Computed values

r2SCAN meta-GGA run on Cu2MgGeSe4 (I-4) finished: mean atomic volume = 22.6 Å^3/atom